With HISS, we obtain for Ti$_2$MnPd$_2$CoAl$_2$ (P$\bar{4}$m2, tetragonal) a density of states within about 0.2 eV of the Fermi level of 0.157 states/eV per atom and a spin polarisation near the Fermi level of 67.75 %. Calculations on the (10$\bar{1}$0) surface of ZrOsAs (P$\bar{6}$2m, hexagonal) (film 22.7 angstroms in thickness) with PBEsol yield a density of states within about 0.2 eV of the Fermi level of 0.578 states/eV per atom. With r2SCAN, we obtain for the (100) surface of BaMgCu (P4/nmm, tetragonal) (film 8.7 angstroms in thickness) a density of states within about 0.2 eV of the Fermi level of 0.717 states/eV per atom. Calculations on HfZrRu$_2$Sb$_2$ (P$\bar{4}$m2, tetragonal) (uniaxial ε_[110] = +2.4%, ε$_⊥$ = 0) with r2SCAN yield a density of states within about 0.2 eV of the Fermi level of 1.270 states/eV per atom, an energy relative to the unstrained cell of 8.255 meV/atom and a uniaxial stress, positive in tension of 5.087 GPa. Calculations on ScMnCo$_4$ (F$\bar{4}$3m, cubic) (using the YMnCo$_4$ cell parameters) with PBEsol yield a density of states within about 0.2 eV of the Fermi level of 1.131 states/eV per atom, a spin polarisation near the Fermi level of -73.95 % and a largest spin moment on one atom of 3.626 μB. With HSE06, we obtain for V$_2$Mo$_5$ (C2/m, monoclinic) a density of states within about 0.2 eV of the Fermi level of 0.421 states/eV per atom, a shear modulus (Hill average) of 114.2 GPa, a Young's modulus (Hill average) of 300.4 GPa, a Poisson's ratio (Hill average) of 0.315, a longitudinal speed of sound in a polycrystal of 6.697 km/s and a transverse speed of sound in a polycrystal of 3.484 km/s. With r2SCAN, we obtain for the (010) surface of Sc$_3$RhGaAl$_2$Sn$_2$ (Amm2, orthorhombic) (film 6.0 angstroms in thickness) (remark: doubtful) a density of states within about 0.2 eV of the Fermi level of 0.587 states/eV per atom. With r2SCAN, we obtain for quaternary Heusler MnFeCoGa ((001)-plane biaxial strain: -0.75%) a density of states within about 0.2 eV of the Fermi level of 0.868 states/eV per atom, a mean Fermi velocity of 2.908 10⁵ m/s, a spin polarisation near the Fermi level of -50.23 %, a largest spin moment on one atom of 3.189 μB and a mean in-plane stress, positive in tension of 3.527 GPa. Calculations on VRh$_3$ (Pm$\bar{3}$m, cubic) ((111)-plane biaxial strain: +2.4%) with PBEsol yield a density of states within about 0.2 eV of the Fermi level of 0.631 states/eV per atom, a mean Fermi velocity of 4.649 10⁵ m/s, an energy relative to the unstrained cell of 28.10 meV/atom and a mean in-plane stress, positive in tension of 13.49 GPa. Calculations on Ni$_2$PbGa$_2$ (P6$_3$/mmc, hexagonal) (using the Pt$_2$PbGa$_2$ cell parameters) with PBEsol yield a density of states within about 0.2 eV of the Fermi level of 0.517 states/eV per atom, a shear modulus (Hill average) of 23.76 GPa, a Young's modulus (Hill average) of 59.33 GPa, an elastic constant C11 of 63.59 GPa, an elastic constant C12 of 28.84 GPa and an elastic constant C13 of 26.90 GPa. With PBEsol, we obtain for LaPdGa$_2$Al$_4$ (P4/mmm, tetragonal) a density of states within about 0.2 eV of the Fermi level of 0.235 states/eV per atom, a shear modulus (Hill average) of 53.92 GPa, a Young's modulus (Hill average) of 136.2 GPa, an elastic constant C11 of 173.2 GPa, an elastic constant C12 of 39.29 GPa and an elastic constant C13 of 68.96 GPa. With PBEsol, we obtain for TiMo$_4$Al (C2/m, monoclinic) (uniaxial ε_[001] = +1.5%, ε$_⊥$ = 0) a density of states within about 0.2 eV of the Fermi level of 0.837 states/eV per atom, an energy relative to the unstrained cell of 3.205 meV/atom and a uniaxial stress, positive in tension of 4.771 GPa. With r2SCAN, we obtain for TaMoRh$_6$ (P$\bar{6}$m2, hexagonal) a density of states within about 0.2 eV of the Fermi level of 0.698 states/eV per atom. Calculations on YTiGe (P4/nmm, tetragonal) with optB88-vdW yield a density of states within about 0.2 eV of the Fermi level of 1.052 states/eV per atom. Calculations on Ti3S (Cmcm) with OFR2 yield a density of states within about 0.2 eV of the Fermi level of 0.723 states/eV per atom. Calculations on TiCu3S4 (P-43m) with PBEsol (remark: doubtful: the average over energy may be far from the value at the Fermi level itself, and can even change the other way) yield a density of states within about 0.2 eV of the Fermi level of 0.964 states/eV per atom. Calculations on Os$_4$Pd$_5$ (I4/mmm, tetragonal) with PBEsol yield a density of states within about 0.2 eV of the Fermi level of 1.085 states/eV per atom, a shear modulus (Hill average) of 130.2 GPa, a Young's modulus (Hill average) of 337.7 GPa, an elastic constant C11 of 427.5 GPa, an elastic constant C12 of 177.2 GPa and an elastic constant C13 of 212.6 GPa. Calculations on ScZrTi$_2$As$_2$ (I4mm, tetragonal) (using the ScZrTi$_2$Sb$_2$ cell parameters) with TM yield a density of states within about 0.2 eV of the Fermi level of 0.828 states/eV per atom. Calculations on LaIrPtSi$_2$ (P4/nmm, tetragonal) with BLYP yield a density of states within about 0.2 eV of the Fermi level of 0.350 states/eV per atom. With AM05, we obtain for TiIr (P4/mmm, tetragonal) a density of states within about 0.2 eV of the Fermi level of 0.986 states/eV per atom, a mean Fermi velocity of 4.285 10⁵ m/s and an energy relative to the Cmmm structure of 18.37 meV/atom. Calculations on YPdAl$_5$ (P4/mmm, tetragonal) (+0.5% uniaxial deformation along [100]) with v2-sregTM yield a density of states within about 0.2 eV of the Fermi level of 0.311 states/eV per atom. With r2SCAN+D4, we obtain for a sheet of CuO2 (R-3m) (1 layer) a density of states within about 0.2 eV of the Fermi level of 1.540 states/eV per atom. With MS1, we obtain for the (010) surface of SrLa7 (Immm) (11.4 Å film) a density of states within about 0.2 eV of the Fermi level of 1.427 states/eV per atom. With LDA, we obtain for PtFe$_5$ (C2/m, monoclinic) (without spin polarization) a density of states within about 0.2 eV of the Fermi level of 1.520 states/eV per atom.